Calculations on CaBi2Ta2O9 (space group I4/mmm) with PBEsol yield a unit cell volume of 369.5 Å³ and a number of atoms in the cell of 28.
With GFN1-xTB (tight binding), we obtain for Nb2S (space group P4/nmm) (remark: doubtful: it relaxed to a cell whose proportions differ from the given one's by over 8%) a unit cell volume of 101.4 Å³, a number of atoms in the cell of 6 and a volume per atom of 16.90 Å³.